Calculated properties

compound; symmetry; method; DOS at the Fermi level [per eV per atom]
IrCo2Fe3; No. 65; r²SCAN; 0.56